First-principles data

Formula & Symmetry & Theory & Result \\
\hline
Nb$_{2}$Mo$_{2}$Se$_{7}$Te & P3m1, No. 156 & PBE+D3(BJ) & unit cell volume 251.6 Å³; number of formula units Z 1; volume per atom 20.97 Å³ \\
Ca$_{3}$Pt$_{4}$Sn$_{4}$ & I$\bar{4}$3m, No. 217 & r²SCAN & cell volume V 540.3 Å³; number of formula units Z 2 \\